Computed values

r²SCAN predicts that GaCoPdTi (F-43m, cubic) (remark: without LO-TO splitting) has a highest optical phonon frequency at Γ of 247 cm-1.
r²SCAN predicts that Co7Ge (Pmm2) has a m(Ge) of -0.05 Bohr magnetons.
r²SCAN predicts that Rh2Pt3 (I4/mmm) has a cell parameter a of 2.748 Å, a c-axis length of 19.41 Å, a D_calc of 17.92 g/cm^3, a mean distance to the closest neighbouring atom of 2.729 Å and a closest atom–atom distance of 2.726 Å.
r²SCAN gives Cu2SiO3 (Imm2, orthorhombic) a B of 80 GPa.
optB88-vdW gives Ca substituting for Ga in SC16 GaAs (Pa-3) (1 in 16) (remark: doubtful: it includes the strain energy of another functional's geometry) a ΔE_sub of -1.09 eV.
r2SCAN+rVV10 gives AgK3Te4 (Immm, orthorhombic) an unscreened Drude plasma energy of 4.16 eV, a smallest eigenvalue of the unscreened plasma frequency tensor of 0.25 eV, a lowest plasmon frequency of 10.12 eV, a −Re(ε)/Im(ε) at a wavelength of 633 nm of 0.34 and a solar absorptance αs (opaque) of 61 %.
r²SCAN predicts that Sc4AsSeS2 (P2/m, monoclinic) has an unscreened Drude plasma energy of 4.18 eV, a smallest eigenvalue of the unscreened plasma frequency tensor of 3.78 eV, a lowest plasmon frequency of 18.72 eV, a −Re(ε)/Im(ε) at a wavelength of 633 nm of 0.00, a solar absorptance αs (opaque) of 49 % and a visible transmittance T_vis at a film thickness of 10 nm of 66 %.
r2SCAN+rVV10 gives (ZrO2)0.486(Al2O3)0.176(La2O3)0.176(TiO2)0.162 glass (remark: a learned potential made the glass; this method failed its lab check; its conductivities tend to be low) a kAF (T = 600 K) of 1.05 W/mK.
r2SCAN and r2SCAN+rVV10 gives AlAgTeSe (I2_12_12_1, orthorhombic) an optical permittivity ε_opt of 6.89, an ionic part of the relative permittivity of 2.16, an index of refraction of 2.62, a double refraction of 0.060, a normal-incidence reflectance below the band gap of 0.201 and an αe of 17.2 Å³ per formula unit.
r²SCAN predicts that In2IrRh (Pmmm, orthorhombic) has a ΔEf of -0.33 eV per atom.
r²SCAN gives Al3Gd2NaSi2O12 (I4_1/acd, tetragonal) a D_calc of 5.19 g/cm^3, a formation energy ΔEcp relative to the most competing phases of 40 meV/atom and a cohesion energy of 6.43 eV per atom.
HSE gives electrons in Ba2TbNbO6 (I4/m) a thermoelectric power (TEP) at 900 K with doping of 1e+18 per cubic centimetre of -764 μV K⁻¹, a thermoelectric power (TEP) at 900 K with doping of 1e+19 per cubic centimetre of -566 μV K⁻¹, a thermoelectric power (TEP) at 900 K with doping of 1e+20 per cubic centimetre of -368 μV K⁻¹ and a thermoelectric power (TEP) at 900 K with doping of 1e+21 per cubic centimetre of -174 μV K⁻¹.
rev-vdW-DF2 predicts that Mg3GeO (Pm-3m, cubic) has a lowest zone-center optical phonon frequency (negative if imaginary) of 154.6 cm-1.
r2SCAN+U predicts that NiMo2O6 (Pbcn) has a D_calc of 5.86 g/cm^3 and a formation energy ΔEcp relative to the most competing phases of 28 meV/atom.
vdW-DF2 gives Sc3S4 (C2/m) a DOS near EF (about ±0.2 eV) of 0.328 states/eV per atom.
r2SCAN+U predicts that LiCaCu2Cl6 (P-1) has a theoretical band gap Eg of 0.28 eV.
r2SCAN+rVV10 predicts that amorphous As43Ga21S27Se9 (remark: a learned potential made the glass) has a material density of 4.136 g/cm^3, an E of 32.395 GPa, an average coordination number Z of 3.047, a bond length averaged over all bonds of 2.400 Å and a per-atom formation energy of -0.271 eV per atom.
r2SCAN + spin-orbit coupling gives conduction-band electrons in Zn2SiO5 (Imm2, orthorhombic) a thermoelectric power (TEP) at 900 K with doping of 1e+18 per cubic centimetre of -555 μV K⁻¹, a thermoelectric power (TEP) at 900 K with doping of 1e+19 per cubic centimetre of -358 μV K⁻¹ and a thermoelectric power (TEP) at 900 K with doping of 1e+20 per cubic centimetre of -173 μV K⁻¹.
r2SCAN+rVV10 gives Hg3Te2Br2 (I213) a ΔEf of -0.41 eV per atom.
r2SCAN+U predicts that TiCr2FeO6 (P1, triclinic) has a total magnetic moment per atom of 0.20 μB/atom.
HSE gives VBaF5 (C2/c, monoclinic) a theoretical band gap Eg of 3.68 eV.
r²SCAN predicts that Sn3Au7Ca3 (P6_3/m, hexagonal) has a N(EF) of 0.42 per eV per atom.
r²SCAN predicts that Al5GaZn2 (Cmcm, orthorhombic) has a small-sphere absorption in water over the 400–700 nm range of 5.0 μm²/μm³ and a small-sphere absorption in water over the 700–1350 nm range of 1.6 μm²/μm³.
r2SCAN+U gives NiCs3F7 (P4/mbm, tetragonal) a static dielectric constant κ of 7.3.